First-principles data

Pd6Pt3Al [P21/m] | r2SCAN meta-GGA | electrons per atom (filled shells, Pd 4d): 9.3 | band centre from the Fermi level (filled shells, Pd 4d): -2.85 eV | electrons per atom (filled shells, Pt 5d): 9.0 | band centre from the Fermi level (filled shells, Pt 5d): -2.94 eV | electrons per atom (filled shells, Al 3p): 2.0 | band centre from the Fermi level (filled shells, Al 3p): -4.13 eV
monoclinic Cr3Se4, neutral Se vacancy, 4i site at (0.12, 0, 0.45), Se-rich conditions | r2SCAN meta-GGA | defect formation energy: 2.60 eV
Cs2Cu2TiS4 [No. 132] | r2SCAN+rVV10 | shear modulus: 24.9 GPa | Young's modulus: 61.7 GPa | Poisson ratio: 0.24 | density: 4.35 g/cm³ | hydrostatic bulk modulus: 39.4 GPa | universal anisotropy index: 0.17
Ba3SnAs4 [No. 62] | r2SCAN+rVV10 | electron density of states mass: 2.0 m_e | effective density of conduction states at 300 K: 7e+19 per cm³ | distance to the next conduction band: 0.00 eV | hole mass: 0.46 m_e | hole density of states mass: 0.89 m_e | effective density of valence states at 300 K: 2.1e+19 per cm³
VMnCoPd [No. 47] | DFT-LDA (remark: doubtful) | volume: 11.6 Å³/atom
glassy Sn0.67Zn0.26W0.07O1.81 | r2SCAN+rVV10 (remark: a learned potential made the glass) | harmonic heat capacity (100 K): 0.167 J/(g K) | harmonic heat capacity (150 K): 0.246 J/(g K) | harmonic heat capacity (200 K): 0.306 J/(g K) | harmonic heat capacity (250 K): 0.351 J/(g K) | harmonic heat capacity (300 K): 0.384 J/(g K) | harmonic heat capacity (400 K): 0.427 J/(g K)
Ta2WNi [No. 123] | r2SCAN meta-GGA | energy of formation: -0.08 eV/atom
Sr2GeO4 (strontium orthogermanate) [No. 14] | HSE06 hybrid DFT | energy of formation: -2.58 eV/atom